DFT results

Mg<sub>2</sub>TeSe in Cmmm by HSE06+D3 → volume of the conventional unit cell 473.6 Å³, number of formula units Z 4
Te2SeO9 in P-3c1 by r2SCAN+rVV10 → volume of the conventional unit cell (24 atoms) 255.1 Å³
In<sub>3</sub>Ga<sub>2</sub>P<sub>3</sub>As<sub>2</sub> in Imm2 by LDA → volume of the conventional unit cell 472.8 Å³, number of formula units Z 2
La<sub>2</sub>Mg<sub>4</sub>NiPt in Amm2 by r²SCAN → volume of the conventional unit cell (16 atoms) 366.9 Å³
Sr<sub>2</sub>CaC<sub>3</sub>S in P2<sub>1</sub> by BEEF-vdW → volume of the conventional unit cell 283.1 Å³, number of atoms in the cell 14
MoC (molybdenum monocarbide) in P6<sub>3</sub>/mmc by PBEsol → volume of the conventional unit cell (4 atoms) 46.90 Å³
scheelite zirconium germanate by PBEsol → volume of the conventional unit cell (24 atoms) 249.6 Å³
La2Se3 in C2/m by PBEsol → volume of the conventional unit cell (20 atoms) 671.7 Å³
FeTiSnO<sub>6</sub> in P4<sub>2</sub>nm by r2SCAN+U+rVV10 → volume of the conventional unit cell 195.5 Å³, number of formula units Z 2
cubic zirconium trialuminide by PBE → volume of the conventional unit cell (Z = 1) 69.08 Å³
ScIn<sub>2</sub>S<sub>4</sub> in C2/m by r2SCAN+D3(BJ) → volume of the conventional unit cell 336.2 Å³, number of formula units Z 2
HgAl in P4/nmm by r²SCAN → volume of the conventional unit cell (Z = 2) 78.84 Å³
RaGa<sub>2</sub>GeS<sub>6</sub> in P1 by r²SCAN → volume of the conventional unit cell (10 atoms) 241.7 Å³
KAgC<sub>2</sub>N<sub>2</sub> in R-3m by HSE06 → volume of the conventional unit cell (hexagonal axes) 456.8 Å³, number of formula units Z 3, volume per atom 25.38 Å³
Ge<sub>7</sub>C<sub>3</sub> in Imm2 by HSE06 → volume of the conventional unit cell 315.1 Å³, number of atoms in the cell 20
cubic barium titanate by PBE → volume of the conventional unit cell 65.97 Å³, number of formula units Z 1
Zn3SiO2F6 in P-3m1 by rev-vdW-DF2 → volume of the conventional unit cell (12 atoms) 150.9 Å³, volume per atom 12.58 Å³
YTi<sub>5</sub>Al<sub>4</sub> in P4/mmm by r2SCAN+D3(BJ)-ATM → volume of the conventional unit cell (10 atoms) 172.4 Å³
(H3O)2(N2O4)(NO3)2 in P-1 by r2SCAN+rVV10 → volume of the conventional unit cell (22 atoms) 225.5 Å³, volume per atom 10.25 Å³
Ta<sub>3</sub>BeB<sub>5</sub> in Amm2 by r²SCAN → volume of the conventional unit cell (18 atoms) 168.1 Å³
CaLaPdZn<sub>2</sub> in C2 by HSE06 → volume of the conventional unit cell 231.1 Å³, number of atoms in the cell 10
Ti6PdIn in Pm-3 by r²SCAN → volume of the conventional unit cell 136.1 Å³, number of formula units Z 1
bcc niobium by r²SCAN → volume of the conventional unit cell (2 atoms) 35.96 Å³
Mn5Ni in P-62m by r²SCAN → volume of the conventional unit cell 62.09 Å³, number of formula units Z 1, volume per atom 10.35 Å³